{"formula": "tetragonal Sr2Zn3Cd5", "sg": "P-4m2, No. 115", "xc": "PET-MAD-S 1.6 (machine-learned potential)", "formation enthalpy [eV atom⁻¹]": -0.27}